DFT results

When Li7H5O (Cmcm) is calculated with DFT (r2SCAN), the computed bandgap is 4.20 eV.
When MnCaGe (P4/nmm) is calculated with hybrid DFT (HSE06), the computed bandgap is 0.45 eV.
We ran evGW0@r²SCAN on ordered Mg0.4Zn0.6S0.8Te0.2 (R3m) (ε_biax = +1.5% in the (0001) plane) and found that its computed bandgap is 1.94 eV.
When Be2Si2As3P (C2) is calculated with hybrid DFT (HSE06), the computed bandgap is 1.60 eV.
When MnFe2F8 (Cmmm) is calculated with hybrid DFT (HSE06), the computed bandgap is 2.62 eV.
When Zr5S4 (I4/m) is calculated with DFT (r2SCAN), the computed bandgap is 0.00 eV.
When InIr (C2/m) is calculated with hybrid DFT (HSE06), the computed bandgap is 0.00 eV.
When BaHN (I4mm) is calculated with DFT-PBEsol, the computed bandgap is 1.56 eV.